HfNbO4 [P21/c]
functional: r²SCAN
volume of the conventional unit cell: 147.6 Å³
number of formula units Z: 2

Ag₂Ru₂O₇ [Fd-3m]
functional: r2SCANh
volume of the conventional unit cell: 1020 Å³
number of formula units Z: 8

Ca₃Te₂Se [Immm]
functional: GGA-PBEsol
unit cell volume (Z = 2): 350.0 Å³

V₂Nb₂C₃ [C2/m]
functional: r²SCAN
unit cell volume: 156.5 Å³
number of atoms in the cell: 14

SrAuCl [P4/nmm]
functional: r2SCAN+rVV10
cell volume: 164.8 Å³
number of formula units Z: 2

BaSrZn2O2S2 [Amm2]
functional: PET-OMat-S+D3(BJ) (machine-learned potential)
volume of the unit cell: 295.4 Å³
number of atoms in the cell: 16

GaIn₄P₂As₃ [I-4m2]
functional: r²SCAN
cell volume V (20 atoms): 523.1 Å³

BaZrN₂ [R-3m]
functional: r²SCAN
cell volume V (hexagonal axes, 12 atoms): 191.1 Å³
volume per atom: 15.93 Å³

FePd₆Au [P4/mmm]
functional: r²SCAN
unit cell volume: 119.8 Å³
number of formula units Z: 1

CaLaSiO₃N [Pnma]
functional: HSE
volume of the conventional unit cell: 420.6 Å³
number of formula units Z: 4

MnAlB [C2/m]
functional: HSE
volume of the unit cell (12 atoms): 121.4 Å³

TiV2Mo [Fm-3m]
functional: HISS
cell volume (Z = 4): 229.8 Å³
volume per atom: 14.36 Å³

YCoGe₃ [I4mm]
functional: r²SCAN
volume of the unit cell (10 atoms): 174.7 Å³

Ba₉Sr₄Ca₂ [P-3m1]
functional: r²SCAN
volume of the unit cell (Z = 1): 912.3 Å³
volume per atom: 60.82 Å³

LaYC₂I₂ [Cm]
functional: optB88-vdW
volume of the unit cell: 323.0 Å³
number of formula units Z: 2

NaBeNi4Al6O18 [P21/m]
functional: r²SCAN
unit cell volume (60 atoms): 541.8 Å³

KAlSi₂O₆ [I4₁]
functional: r2SCAN0
volume of the unit cell: 2307 Å³
number of atoms in the cell: 160
volume per atom: 14.42 Å³

Zn₅S₄Se [R3m]
functional: GGA-PBEsol
volume of the conventional unit cell (hexagonal axes): 595.3 Å³
number of formula units Z: 3

Rb₂CdGeS₄ [I-4]
functional: GGA-PBEsol
conventional cell volume: 446.1 Å³
number of atoms in the cell: 16
volume per atom: 27.88 Å³

KLi2LaI6 [R3]
functional: r²SCAN
volume of the conventional unit cell (hexagonal axes): 1181 Å³
number of formula units Z: 3
volume per atom: 39.38 Å³

Cs₂MgHg₂Te₄ [I-42d]
functional: GGA-PBE
unit cell volume: 2269 Å³
number of formula units Z: 4
volume per atom: 63.04 Å³

Co₂CuIn₄ [C2/m]
functional: GGA-PBEsol
cell volume V: 243.6 Å³
number of atoms in the cell: 14

Li3Al2GaO6 [C2/m]
functional: GGA-PBEsol
conventional cell volume (Z = 2): 200.1 Å³

Na₃SrCa₂AsSb₂ [Amm2]
functional: r²SCAN
conventional cell volume (Z = 2): 510.8 Å³

Ba3V4Ag3 [Cmmm]
functional: r²SCAN
volume of the unit cell (Z = 2): 543.4 Å³

Li2MgCdP2 [P-4m2]
functional: HSE
cell volume V (6 atoms): 109.8 Å³

PbGe2 [P-3m1]
functional: r²SCAN
conventional cell volume: 172.8 Å³
number of atoms in the cell: 6

Ti₂Co₃Mg₂ [R3m]
functional: r²SCAN
volume of the unit cell (hexagonal axes): 313.3 Å³
number of formula units Z: 3

NaMg₂Ta₃Re₂ [P4/mmm]
functional: r²SCAN
volume of the unit cell: 156.6 Å³
number of atoms in the cell: 8
volume per atom: 19.57 Å³

Cd(NH₃)I [R-3m]
functional: HSE06+D3
cell volume (hexagonal axes, 36 atoms): 591.8 Å³

Sr₂MgPt₂Sn₃ [Cm]
functional: r²SCAN
cell volume: 393.1 Å³
number of atoms in the cell: 16

Ni₂WO₅ [C2/m]
functional: r2SCAN+U
cell volume: 364.5 Å³
number of formula units Z: 4